## CuAl2O4 (copper aluminate) (Cm, monoclinic)
r²SCAN+U results
Js: 0.044 T

## EuLu2Te4 (P2/m, monoclinic)
r²SCAN+rVV10 results
Js: 0.34 T
spin polarisation P(EF): 94 %

## ZrCr3Ge2 (P63/mmc)
DFT-r2SCAN results
Js: 0.25 T
spin polarisation P(EF): -98 %

## Na2CrNpSe4 (P2/m)
DFT-r2SCAN results
Js: 0.43 T
spin polarisation P(EF): 100 %

## Sr8Pd2Ga (Cm, monoclinic)
DFT-r2SCAN results
Js: 0.024 T
spin polarisation P(EF): -27 %

## Sr6NiZn (Amm2, orthorhombic)
DFT-r2SCAN results
Js: 0.009 T

## MgNb4Ru5 (P4/mmm, tetragonal)
DFT-r2SCAN results
Js: 0.063 T
spin polarisation P(EF): 44 %

## Sr(VO)2(PO4)2 (Fdd2)
r²SCAN+U results
Js: 0.14 T

## Sc6MnZn5 (Immm)
DFT-r2SCAN results
Js: 0.15 T
spin polarisation P(EF): -31 %

## ordered Rb1.5K0.5PdAs (Pm, monoclinic)
r²SCAN+rVV10 results
Js: 0.052 T
spin polarisation P(EF): -42 %

## UPu4S10 (I4/m, tetragonal)
DFT-r2SCAN results
Js: 0.62 T

## Fe2Co4Zn2C (I4/mmm, tetragonal)
DFT-r2SCAN results
Js: 1.19 T
spin polarisation P(EF): 6 %

## Hg3CrSe2F6 (P-3m1, trigonal)
r²SCAN+U+rVV10 results
Js: 0.11 T

## Nb12In3Sn (Pmmm, orthorhombic)
DFT-r2SCAN results
Js: 0.082 T
spin polarisation P(EF): 13 %

## VCoNiRh (Pmmm, orthorhombic)
DFT-r2SCAN results
Js: 0.21 T
spin polarisation P(EF): -86 %

## Rb3NpF6 (P21/c, monoclinic)
DFT-r2SCAN results
Js: 0.21 T

## Mo2Fe3Si (P63/mmc, hexagonal)
DFT-r2SCAN results
Js: 1.13 T
spin polarisation P(EF): 9 %

## ScZrS (P4/nmm)
DFT-r2SCAN results
Js: 0.067 T
spin polarisation P(EF): -35 %

## C12H11Cl2MnN5O (Cc, monoclinic)
r²SCAN+rVV10 results
Js: 0.17 T

## Ni5Ir2GaSi2 (P4/mbm, tetragonal)
DFT-r2SCAN results
Js: 0.078 T
spin polarisation P(EF): -36 %

## NaGdPd2F8 (I422)
DFT-r2SCAN results
Js: 0.50 T

## ScFe3Rh4 (P4/mmm, tetragonal)
DFT-r2SCAN results
Js: 1.38 T
spin polarisation P(EF): -71 %

## CrNpOS2 (C2/m)
DFT-r2SCAN results
Js: 0.56 T
spin polarisation P(EF): 96 %

## Ce2NiSe4 (P21/m, monoclinic)
DFT-r2SCAN results
Js: 0.090 T
spin polarisation P(EF): 77 %

## Cs2Ce2ScS6 (C2/m, monoclinic)
r²SCAN+rVV10 results
Js: 0.034 T
spin polarisation P(EF): 100 %

## Mo3Ni (Cmmm, orthorhombic)
DFT-r2SCAN results
Js: 0.015 T
spin polarisation P(EF): -3 %

## Cs3SrPu2O9 (Cm, monoclinic)
r²SCAN+U results
Js: 0.043 T

## Y2Ni3RuP4 (P-4m2, tetragonal)
DFT-r2SCAN results
Js: 0.042 T
spin polarisation P(EF): 30 %

## SrEuH2I2 (P4mm, tetragonal)
r²SCAN+rVV10 results
Js: 0.54 T

## La4AuSn (P21/m, monoclinic)
DFT-r2SCAN results
Js: 0.006 T
spin polarisation P(EF): 4 %

## Sc6CoRu (I4/mmm, tetragonal)
DFT-r2SCAN results
Js: 0.23 T
spin polarisation P(EF): 63 %

## Mg2MoNi9 (R3m, rhombohedral)
DFT-r2SCAN results
Js: 0.13 T
spin polarisation P(EF): -73 %